With the study of a defect in HSE06 (with r2SCAN's lattice and size correction), we obtain for Cr on Ga's site in CuCdGaS3 [Cm] a HSE06 depth of the defect's deepest level from the nearer band edge of 0.60 eV.